LaY7O12 (lanthanum yttrium oxide) (No. 15), substitutional Mg impurity at the Y site, 4b site (0, 0.5, 0), under growth conditions most favorable to the defect by r²SCAN with HSE06 band edges → defect formation enthalpy with the Fermi energy at midgap 0.72 eV
SrCa3Te4 (Cmmm), interstitial Te, in the growth that favours it most by r²SCAN+rVV10 with HSE06 band edges → defect formation enthalpy with the Fermi energy at midgap 2.09 eV